We ran r2SCAN+rVV10 on RbSbS2 [C2/c] and found that its volume of the conventional unit cell is 505.6 Å³ and its number of atoms in the cell is 16.
When rhodochrosite (MnCO3) [R-3c] is calculated with PBE, the volume of the conventional unit cell (hexagonal axes, Z = 6) is 315.5 Å³.
When fluorite CdF2 [Fm-3m] is calculated with PBE, the volume of the conventional unit cell is 165.6 Å³, the number of formula units Z is 4 and the volume per atom is 13.80 Å³.
We ran PBEsol on CaScAl4 [Pmma] and found that its volume of the conventional unit cell is 230.8 Å³ and its number of atoms in the cell is 12.
When SnHfSe2Te2 [P-3m1] is calculated with HSE06+D3(BJ), the volume of the conventional unit cell is 157.4 Å³, the number of atoms in the cell is 6 and the volume per atom is 26.24 Å³.
We ran r²SCAN on Al2Cu4ZrSc [P4/mmm] and found that its volume of the conventional unit cell (Z = 1) is 117.9 Å³ and its volume per atom is 14.74 Å³.
We ran BEEF-vdW on Sc2P [P4/nmm] and found that its volume of the conventional unit cell (Z = 2) is 111.1 Å³.
When Bi2Eu2Yb2O [I4/mmm] is calculated with MACE-MPA-0 (machine-learned potential), the volume of the conventional unit cell (Z = 2) is 391.6 Å³.
We ran r2SCAN+rVV10 on NaCsSeCl6 [P312] and found that its volume of the conventional unit cell (Z = 1) is 298.8 Å³.
When Ga5Sb3Se3 [Pmm2] is calculated with r²SCAN, the volume of the conventional unit cell (11 atoms) is 309.2 Å³.
We ran r²SCAN on Pd2CoTi3 [P4/mmm] and found that its volume of the conventional unit cell is 89.28 Å³ and its number of atoms in the cell is 6.
When zinc blende CuCl is calculated with MACE-MPA-0 (machine-learned potential), the volume of the conventional unit cell is 160.3 Å³ and the number of formula units Z is 4.
We ran OFR2 on InSb [C2/m] and found that its volume of the conventional unit cell (4 atoms) is 105.7 Å³.
We ran HSE06 on CdInGaTe4 [I-4] and found that its volume of the conventional unit cell is 491.0 Å³ and its number of formula units Z is 2.
We ran r²SCAN on Tc2TiBa3O9 [P-3m1] and found that its volume of the conventional unit cell (Z = 1) is 194.7 Å³.
We ran r²SCAN on Mn3Co2LiO8 [C2/m] and found that its volume of the conventional unit cell (28 atoms) is 276.1 Å³ and its volume per atom is 9.860 Å³.